DFT results

CsNdTe2 (R-3m), holes / r2SCAN + SOC / highest power factor over relaxation time (300 K): 3.6 ×10¹⁰ W/(m K² s) / highest power factor over relaxation time (600 K): 9.6 ×10¹⁰ W/(m K² s) / highest power factor over relaxation time (900 K): 17 ×10¹⁰ W/(m K² s)
rhombohedral Ca4PdO6 (R-3c, #167), holes / HSE06 + SOC / highest power factor over relaxation time (300 K): 16 ×10¹⁰ W/(m K² s) / highest power factor over relaxation time (600 K): 19 ×10¹⁰ W/(m K² s) / highest power factor over relaxation time (900 K): 20 ×10¹⁰ W/(m K² s)
tetragonal Cu2AlBS4 (I-4, #82), electrons / HSE06 + SOC / highest power factor over relaxation time (with a coefficient of at least 100 microvolt per K, 300 K): 2.9 ×10¹⁰ W/(m K² s) / highest power factor over relaxation time (with a coefficient of at least 100 microvolt per K, 600 K): 25 ×10¹⁰ W/(m K² s)
rhombohedral Ba3ZnO4 (R-3c, #167), holes / r2SCAN + SOC / highest power factor over relaxation time (300 K): 19 ×10¹⁰ W/(m K² s) / highest power factor over relaxation time (600 K): 35 ×10¹⁰ W/(m K² s) / highest power factor over relaxation time (900 K): 42 ×10¹⁰ W/(m K² s)